DFT results

Crystal  Symmetry  Method  Result
In3Al3GaSbAs6  Cm, no. 8  HSE06  unit cell volume (Z = 2) 725.9 Å³
Mg6Bi2PN  Fm-3m, no. 225  r2SCAN+rVV10  volume of the unit cell 790.8 Å³; number of formula units Z 4; volume per atom 19.77 Å³
CdCu2O3  P3m1, no. 156  PBEsol  volume of the unit cell 150.8 Å³; number of atoms in the cell 12; volume per atom 12.56 Å³
K2Al2Se3S  P1  WC  unit cell volume (8 atoms) 263.0 Å³
B4PAsSb2  R3m, no. 160  r2SCAN  unit-cell volume (hexagonal axes) 368.6 Å³; number of formula units Z 3
NbRuO4  Cmmm  PBEsol  unit-cell volume (12 atoms) 132.4 Å³; volume per atom 11.03 Å³
Na2GeTeO6  R3, no. 146  r2SCAN  unit cell volume (hexagonal axes, Z = 3) 359.4 Å³
NaScAl4  Pm  PET-MAD-S 1.6 (machine-learned potential)  unit cell volume (6 atoms) 116.2 Å³